First-principles data

crystal & symmetry & method & result \\
\hline
Lu7Au2Te2 & Imm2 & DFT-PBE & cell volume (Z = 2) 581.7 Å³ \\
Sr3Sc2O7 & I4/mmm & DFT-PBEsol & cell volume (24 atoms) 342.8 Å³ \\
InGeI$_{2}$Br & Cm, #8 & PET-MAD-S 1.6 (machine-learned potential) & cell volume (20 atoms) 740.2 Å³ \\
IrSnS$_{4}$ & P2/m, #10 & r2SCAN+D3(BJ) & cell volume (6 atoms) 115.3 Å³ \\